Formula	Space group	System	Method	Remark	Result
NbWTi2C4	R3m, rhombohedral	-	PBEsol	-	lowest optical phonon at the zone centre (negative if imaginary) 104.2 cm⁻¹
Rb2MnCl4Br2	I4/mmm	on the lattice of K2MnCl4Br2	HSE06	-	lowest optical phonon at the zone centre (negative if imaginary) 32.52 cm⁻¹
cubic LaRhTe	F$\bar{4}$3m	-	LDA	-	lowest optical phonon at the zone centre (negative if imaginary) 103.9 cm⁻¹
B20 nickel monosilicide	-	-2% biaxial strain parallel to (001)	MACE-MPA-0 (machine-learned potential)	-	lowest optical phonon at the zone centre (negative if imaginary) 132.0 cm⁻¹
tetragonal LiCuGa$_{2}$Se$_{4}$	I$\bar{4}$2m	uniaxially strained by -0.5% along [100]	r2SCAN	-	lowest optical phonon at the zone centre (negative if imaginary) 70.88 cm⁻¹
orthorhombic Ga$_{3}$Al$_{2}$AsBi$_{4}$	Imm2	-	PET-OMat-S (machine-learned potential)	-	lowest optical phonon at the zone centre (negative if imaginary) 30.86 cm⁻¹
tetragonal La$_{3}$YSc$_{4}$Sb$_{4}$	I4mm	strained +1.8% in shear between [001] and [100]	PBEsol	-	lowest optical phonon at the zone centre (negative if imaginary) 72.12 cm⁻¹
cubic TiPd$_{3}$Si$_{8}$	Pm$\bar{3}$m	-	PBEsol	-	lowest optical phonon at the zone centre (negative if imaginary) -110.2 cm⁻¹
CuZnGaSe3	Cm	-	PBEsol	-	lowest optical phonon at the zone centre (negative if imaginary) 57.26 cm⁻¹; mean lattice thermal conductivity at 300 K 9.358 W/(m K); mean lattice thermal conductivity at 300 K with a single isotope of each element 9.533 W/(m K)
LuVO4	P2/c	-	PBEsol	-	lowest optical phonon at the zone centre (negative if imaginary) 85.30 cm⁻¹; mean electronic relative permittivity 6.145; long-wavelength refractive index (mean over directions) 2.479
tetragonal KNa$_{2}$SbO$_{4}$	I$\bar{4}$2m	-	r²SCAN+D3(BJ)	-	lowest optical phonon at the zone centre (negative if imaginary) 130.3 cm⁻¹; mean electronic relative permittivity 2.716; long-wavelength refractive index (mean over directions) 1.648; birefringence (extraordinary less ordinary index) 0.012
monoclinic CoCu$_{2}$Al$_{4}$	C2/m	-	MACE-MPA-0 (machine-learned potential)	-	lowest optical phonon at the zone centre (negative if imaginary) 79.78 cm⁻¹
tetragonal MgSc$_{3}$Ir$_{2}$	P4/mmm	-	PBEsol	-	lowest optical phonon at the zone centre (negative if imaginary) 68.00 cm⁻¹; resistivity from phonons at 300 K (in the basal plane) 18.34 μΩ cm; resistivity from phonons at 300 K (along c) 16.90 μΩ cm; electron-phonon coupling constant λ 0.265; electrons' mean free path at 300 K 10.57 nm
C11b molybdenum digermanide	-	uniaxially strained by -0.8% along [001]	PBEsol	-	lowest optical phonon at the zone centre (negative if imaginary) 194.7 cm⁻¹
hexagonal LaPd$_{2}$Ag$_{3}$	P6/mmm	-	PBEsol	-	lowest optical phonon at the zone centre (negative if imaginary) 41.59 cm⁻¹; resistivity from phonons at 300 K (in the basal plane) 16.78 μΩ cm; resistivity from phonons at 300 K (along c) 8.651 μΩ cm; electron-phonon coupling constant λ 0.144; electrons' mean free path at 300 K 19.85 nm
Ba2Au2Sn	Immm	-3% biaxial strain in the (100) plane	MACE-MPA-0 (machine-learned potential)	-	lowest optical phonon at the zone centre (negative if imaginary) 47.25 cm⁻¹
Cu2TeBr6	R-3	+2.4% uniaxial strain along [1-100], other dimensions held	r²SCAN+D3(BJ)	-	lowest optical phonon at the zone centre (negative if imaginary) 44.22 cm⁻¹
rhombohedral Nb$_{6}$C$_{3}$N	R3	-	PBEsol	-	lowest optical phonon at the zone centre (negative if imaginary) 158.6 cm⁻¹; resistivity from phonons at 300 K (in the basal plane) 85.26 μΩ cm; resistivity from phonons at 300 K (along c) 53.12 μΩ cm; electron-phonon coupling constant λ 0.911; electrons' mean free path at 300 K 2.236 nm
orthorhombic Ta$_{6}$AgAu$_{3}$	Amm2	-	EAM (force field)	doubtful: it relaxed to a cell whose proportions differ from the given one's by over 8%	lowest optical phonon at the zone centre (negative if imaginary) 49.89 cm⁻¹
HfTiPd2W2	Imm2	+0.75% uniaxial strain along [010]	PET-OMat-S (machine-learned potential)	-	lowest optical phonon at the zone centre (negative if imaginary) -29.85 cm⁻¹
Ni6AgSb	P-6m2	on the lattice of Ni6InSb	SevenNet-l3i5 (machine-learned potential)	-	lowest optical phonon at the zone centre (negative if imaginary) 87.18 cm⁻¹
tetragonal CsBe$_{4}$P$_{3}$	P4/mmm	-	PBEsol	-	lowest optical phonon at the zone centre (negative if imaginary) 74.53 cm⁻¹
In2Al2PAs3	P3m1	+2.4% biaxial strain in the (10-10) plane	PET-MAD-S 1.6 (machine-learned potential)	-	lowest optical phonon at the zone centre (negative if imaginary) 44.62 cm⁻¹
tetragonal GdCuOSe	P4/nmm	uniaxially strained by +2.25% along [100]	MACE-MPA-0 (machine-learned potential)	-	lowest optical phonon at the zone centre (negative if imaginary) 36.19 cm⁻¹
Ba2PdPtH8	C2/m	-	PET-MAD-S 1.6 (machine-learned potential)	-	lowest optical phonon at the zone centre (negative if imaginary) 52.27 cm⁻¹
LuMoO4Cl	P-1	-	B3LYP	-	lowest optical phonon at the zone centre (negative if imaginary) 67.48 cm⁻¹
rhombohedral SrLa$_{2}$PbO$_{6}$	R$\bar{3}$	in the unit cell of SrLa$_{2}$SnO$_{6}$	r2SCAN	-	lowest optical phonon at the zone centre (negative if imaginary) 106.2 cm⁻¹; mean electronic relative permittivity 4.317; long-wavelength refractive index (mean over directions) 2.078; birefringence (extraordinary less ordinary index) -0.081
ZrW2N3	R32	-	PBEsol	-	lowest optical phonon at the zone centre (negative if imaginary) 136.7 cm⁻¹; resistivity from phonons at 300 K (in the basal plane) 30.92 μΩ cm; resistivity from phonons at 300 K (along c) 45.93 μΩ cm; electron-phonon coupling constant λ 0.559; electrons' mean free path at 300 K 4.248 nm
cubic Li$_{2}$BeSi	F$\bar{4}$3m	-	PBEsol	-	lowest optical phonon at the zone centre (negative if imaginary) 341.2 cm⁻¹; birefringence (extraordinary less ordinary index) 0.000
orthorhombic Cu$_{2}$In	Cmcm	+0.5% biaxial strain parallel to (001)	PBEsol	-	lowest optical phonon at the zone centre (negative if imaginary) 80.11 cm⁻¹
rhombohedral InGa$_{4}$P$_{5}$	R3m	-	PET-MAD-S 1.6+D3(BJ) (machine-learned potential)	-	lowest optical phonon at the zone centre (negative if imaginary) 46.88 cm⁻¹; mean lattice thermal conductivity at 300 K 42.16 W/(m K); lattice thermal conductivity across the c axis at 300 K 49.55 W/(m K); lattice thermal conductivity along the c axis at 300 K 27.39 W/(m K); mean lattice thermal conductivity at 300 K with a single isotope of each element 44.49 W/(m K)
trigonal NiAgPd$_{2}$Al$_{2}$	P3m1	-	MACE-MPA-0 (machine-learned potential)	-	lowest optical phonon at the zone centre (negative if imaginary) 97.04 cm⁻¹